First-principles data

DFT-r2SCAN gives Hf2GaAl (P21/c) a density of 10.00 g/cm³, an energy above competing phases of 49 meV/atom, a cohesive energy of 5.28 eV/atom and a states at Fermi level of 0.40 per eV per atom.
r²SCAN+rVV10 shifted to the HSE06 gap gives Rb2Sn2(NH3) (#14) a calculated onset above band gap of 0.19 eV, an onset of direct absorption at 10 per μm of 2.03 eV, a direct absorption at 589 nm of 21 per μm and an efficiency of an ideal solar cell 0.5 μm thick by direct absorption of 22.9 %.
DFT-r2SCAN predicts that Ba3Pd2Zn2 (Immm) has an elastic constant (C11) of 52.9 GPa, an elastic constant (C12) of 21.0 GPa, an elastic constant (C13) of 22.3 GPa, an elastic constant (C22) of 49.3 GPa, an elastic constant (C23) of 22.0 GPa and an elastic constant (C33) of 30.2 GPa.
DFT-r2SCAN gives AcB3O6 (#72) a formation energy of -3.0 eV/atom.
r²SCAN+rVV10 predicts that RbCaAlTe3 (#63) has a distance to the next valence band of 0.00 eV.
r²SCAN+rVV10 gives the (301) surface of K2Pb2O3 (I213) (remark: may be polar) a surface energy of 0.7 J/m2.
MS0 gives AgIn6Sn (#123) (remark: doubtful: it includes the strain energy of another functional's geometry) a formation energy of 0.0 eV/atom.
DFT-r2SCAN gives Rb2CeO3 (C2/m) an electron density of states mass of 36 m_e, an effective density of conduction states at 300 K of 5.4e+21 per cm³, a distance to the next conduction band of 0.00 eV, a hole mass of 4.0 m_e, a hole density of states mass of 3.7 m_e and an effective density of valence states at 300 K of 1.8e+20 per cm³.
DFT-r2SCAN predicts that Sc2Pt2Ga3Ge (#8) has an absorption of a small sphere in water (400 to 700 nm) of 13 μm²/μm³ and an absorption of a small sphere in water (700 to 1350 nm) of 4.7 μm²/μm³.
r²SCAN with HSE06 band edges gives Sr-site Li in SrY2Si3O10 (#2) (remark: further charges may be stable) a transition level above valence band (0/-1) of 1.81 eV and a transition level below conduction band (0/-1) of 5.00 eV.
DFT-r2SCAN gives AgPd(SO4)2 (#2) a Curie Weiss temperature of -12 K.
DFT-r2SCAN predicts that Pd5ZnAs (#123) has a plasma frequency of 4.90 eV, a rms Fermi velocity of 6.93 ×10⁵ m/s, a resistivity times mean free path of 15.1 ×10⁻¹⁶ Ω m², a lowest plasma frequency of 4.56 eV, a highest plasma frequency of 5.50 eV and a resistivity times mean free path along best axis of 11.6 ×10⁻¹⁶ Ω m².
DFT-PBEsol predicts that Cs2Se (#43) (remark: without LO-TO splitting) has a highest zone-center phonon frequency of 99 cm-1.
r²SCAN+rVV10 predicts that a film of Pt(111) on In2O3(11−20) (corundum structure) (remark: this method failed a lab check: a work of adhesion's change between two substrates) has a work of separation of 1.63 J/m², a work of adhesion (at most twice the metal's surface energy) of 1.63 J/m² and a contact angle of 103 degrees.
DFT-r2SCAN predicts that LaRuRh2Ga4 (#166) has a quadrupole coupling size (Ru) of 33.3 MHz, a highest NQR line (Ru) of 9.99 MHz, a field gradient Vzz (Rh) of -1.61 ×10²¹ V/m² and a field gradient's asymmetry (Rh) of 0.00.
NEVPT2 gives Hg4ZnSe5 (#160) an energy of Co²⁺'s ⁴T1(F) band of 0.637 eV and an energy of Co²⁺'s ⁴T1(P) band of 2.25 eV.